First-principles data

At the r2SCAN level, Ba₂PdAu₃Ga₄ [P4̄m2] shows a distance between the nearest gold and gallium atoms of 2.60 angstrom, a distance between the nearest palladium and gallium atoms of 2.60 angstrom and a distance between the nearest barium and palladium atoms of 3.48 angstrom.
At the r2SCAN+rVV10 level, C₁₃H₁₄ClNO₂S₂ [P2₁] shows a distance between the nearest hydrogen and oxygen atoms of 0.97 angstrom, a distance between the nearest carbon and hydrogen atoms of 1.08 angstrom, a distance between the nearest carbon and oxygen atoms of 1.22 angstrom, a distance between the nearest carbon and nitrogen atoms of 1.38 angstrom, a minimum C–C interatomic distance of 1.39 angstrom and a distance between the nearest carbon and sulfur atoms of 1.65 angstrom.
According to r2SCAN, Ca₂Rh₄ZnSn₃ [P4̄m2] has a distance between the nearest rhodium and tin atoms of 2.58 angstrom, a distance between the nearest rhodium and zinc atoms of 2.58 angstrom and a distance between the nearest calcium and tin atoms of 3.35 angstrom.
According to r2SCAN, Ni3TiSe2S2 [Cmm2] has a distance between the nearest nickel and sulfur atoms of 2.26 angstrom, a distance between the nearest titanium and sulfur atoms of 2.28 angstrom and a distance between the nearest titanium and selenium atoms of 2.40 angstrom.